Simulation summary

Calculations on Y2In2GaN5 (space group R-3m) with DFT-PBEsol yield a volume of the unit cell (hexagonal axes) of 377.8 Å³ and a number of formula units Z of 3.
Calculations on hexagonal MoSi2 with DFT-PBEsol yield a unit-cell volume of 119.2 Å³, a number of formula units Z of 3 and a volume per atom of 13.24 Å³.
With PET-MAD-S 1.6 (machine-learned potential), we obtain for ZrHf3C4 (space group Pmmm) a unit cell volume of 101.3 Å³ and a number of formula units Z of 1.
Calculations on AgAlS2 (space group R-3m) with HSEsol yield a volume of the conventional unit cell (hexagonal axes) of 202.4 Å³ and a number of atoms in the cell of 12.
With r2SCAN0, we obtain for tetragonal beryllium ruthenium silicide (BeRuSi) (space group I4mm, tetragonal) a unit-cell volume of 65.34 Å³ and a number of atoms in the cell of 6.
With SG4, we obtain for orthorhombic intermetallic Y3Zn (space group Cmmm, orthorhombic) a unit-cell volume (Z = 2) of 214.0 Å³.
Calculations on NbAs2 (space group C2/m) with BEEF-vdW yield a cell volume of 222.3 Å³ and a number of formula units Z of 4.
With DFT (r2SCAN), we obtain for tetragonal calcium lanthanum oxide (CaLa2O2) (space group I4/mmm, tetragonal) a cell volume of 312.6 Å³, a number of formula units Z of 2 and a volume per atom of 31.26 Å³.
Calculations on hexagonal K4Na2AsBi (space group P-6m2, hexagonal) with WC yield a unit cell volume of 283.5 Å³ and a number of formula units Z of 1.
Calculations on trigonal bismuth magnesium oxide (Bi2Mg4O9) (space group P-3c1, trigonal) with DFT (r2SCAN) yield a cell volume (Z = 2) of 344.4 Å³.
With DFT (r2SCAN), we obtain for V8Pd (space group I4/mmm) a unit cell volume (Z = 2) of 240.8 Å³.
Calculations on trigonal lead germanide (PbGe3) (space group P3m1, trigonal) with DFT (r2SCAN) yield a cell volume (Z = 1) of 108.5 Å³.
Calculations on tetragonal intermetallic HfAuAg (space group I4mm, tetragonal) with MACE-MPA-0 (machine-learned potential) yield a conventional cell volume (6 atoms) of 111.5 Å³.
Calculations on orthorhombic magnesium tungsten oxide (MgWO4) (space group Cmcm, orthorhombic) with DFT (r2SCAN) yield a unit cell volume of 317.0 Å³, a number of formula units Z of 4 and a volume per atom of 13.21 Å³.
With r2SCAN+rVV10, we obtain for trigonal rubidium gold selenide (RbAu3Se2) (space group P-3m1, trigonal) a conventional cell volume (Z = 1) of 167.0 Å³ and a volume per atom of 27.83 Å³.
Calculations on orthorhombic LiCl·H2O (space group Imma, orthorhombic) with DFT (r2SCAN) yield a volume of the unit cell of 224.2 Å³ and a number of atoms in the cell of 20.
With r2SCAN+rVV10, we obtain for orthorhombic GeSi2Te5 (space group Cmcm, orthorhombic) a conventional cell volume of 1060 Å³, a number of atoms in the cell of 32 and a volume per atom of 33.14 Å³.
Calculations on rhombohedral lead zirconium oxide (PbZrO3) (space group R-3c, rhombohedral) with N12 yield a volume of the unit cell (hexagonal axes) of 415.8 Å³ and a number of atoms in the cell of 30.
With hybrid DFT (HSE06), we obtain for rhombohedral lanthanum indium hydride (LaInH6) (space group R-3m, rhombohedral) a unit cell volume (hexagonal axes, Z = 3) of 261.5 Å³.
With DFT (r2SCAN), we obtain for TaRuIrCo (space group Pmmm) a cell volume V (Z = 1) of 55.23 Å³ and a volume per atom of 13.81 Å³.
Calculations on HgI4 (space group P-4m2) with DFT (r2SCAN) yield a unit cell volume of 230.0 Å³, a number of atoms in the cell of 5 and a volume per atom of 46.00 Å³.
With DFT (LDA), we obtain for Np2Pd2In (space group P4/mbm) (remark: not the ground state) a conventional cell volume of 205.6 Å³ and a number of formula units Z of 2.
With DFT (r2SCAN), we obtain for orthorhombic yttrium nickel germanide (Y2NiGe6) (space group Amm2, orthorhombic) a conventional cell volume of 344.3 Å³ and a number of formula units Z of 2.
With EAM (force field), we obtain for cubic intermetallic PtCuNi (space group F-43m, cubic) a unit-cell volume of 164.5 Å³ and a number of formula units Z of 4.
With r2SCAN+rVV10, we obtain for monoclinic intermetallic PdAuBi4 (space group P2_1/c, monoclinic) a cell volume of 319.1 Å³ and a number of formula units Z of 2.
Calculations on orthorhombic titanium tungsten boride (TiWB2) (space group Amm2, orthorhombic) with rev-vdW-DF2 yield a unit cell volume (Z = 2) of 81.88 Å³ and a volume per atom of 10.24 Å³.
Calculations on tetragonal intermetallic VCuAl (space group P4/nmm, tetragonal) with DFT (r2SCAN) yield a volume of the conventional unit cell of 79.32 Å³ and a number of formula units Z of 2.
With DFT-PBEsol, we obtain for LaIrGe (space group P-6m2) a unit cell volume of 64.85 Å³ and a number of formula units Z of 1.
Calculations on rhombohedral KNbO3 (space group R3m, rhombohedral) with DFT (LDA) yield a unit cell volume (hexagonal axes, Z = 3) of 186.4 Å³ and a volume per atom of 12.43 Å³.
With hybrid DFT (HSE06), we obtain for Hf2W3VC6 (space group P3m1) a conventional cell volume (12 atoms) of 127.4 Å³.
Calculations on tetragonal Zn3S2Se (space group P-4m2, tetragonal) with PET-OMat-S+D3(BJ) (machine-learned potential) yield a cell volume V of 245.8 Å³ and a number of formula units Z of 2.
With r2SCAN+rVV10, we obtain for Bi2S3 (space group C2/m) a cell volume (Z = 2) of 261.7 Å³.